Computed values

crystal	symmetry	method	remark	magnetic moment [μB per formula unit]
Ti$_4$Ni$_3$Rh$_2$	C2/m	r2SCAN	-	1.00
FePdNi$_2$	P4/mmm	AM05	-	4.66
Mn$_4$Ru$_2$PbTe$_2$	I4/mmm	r2SCAN	-	0.00
ZnCuSi$_2$O$_6$	Cm	r2SCAN	another spin order may be lower	1.0
MoNi$_5$Al$_6$	P4/mmm	r2SCAN	-	0.00
AcNi$_2$Sn$_2$	P2$_1$/m	r2SCAN	-	0.00
PaBeGe	P4/nmm	r2SCAN	the magnetic order is undecided	0.00
ZrGeTe	P4/nmm	r2SCAN	-	0.00